| crystal | symmetry | case | method | result |
|---|---|---|---|---|
| Rb2HgCl2F2 | I4/mmm | - | HSE06 hybrid DFT | calculated Eg (direct) 4.72 eV |
| Nb₅B₂P | I4/mcm | - | r2SCAN meta-GGA | heat of formation -0.4 eV atom⁻¹ |
| cubic CsCdCl3 | Pm-3m | at 0.5 GPa | DFT (PBEsol) | frequency of the lowest Γ-point optical mode (negative values denote imaginary frequencies) 46.51 cm-1 |
| LiSrSb | P6₃/mmc | - | HSE06 hybrid DFT | magnetization M 0.0 μ_B/atom |
| RbFeZnAs2 | I-4m2 | - | r2SCANh | heat of formation -0.5 eV atom⁻¹ |
| hexagonal molybdenum monophosphide | - | - | r2SCAN meta-GGA | 300 K lattice-scattering resistivity in the basal plane 12.52 μΩ·cm; phonon-limited electrical resistivity ρc at 300 K 9.100 μΩ·cm; dimensionless electron–phonon coupling λel-ph 0.278; electron mean free path λ (300 K) 10.64 nm |
| Zr₂TaC₃ | C2/m | - | DFT (PBE) | volumetric mass density 8.95 g/cc; energy relative to competing phases -8 meV atom⁻¹; cohesive energy (E_coh) 8.16 eV atom⁻¹; total density of states (TDOS) at EF 0.25 per eV per atom |
| dilithium selenide | Fm3̄m | lattice fixed to that of Li₂S | DFT (PBEsol) | calculated minimum vertical band gap 4.047 eV |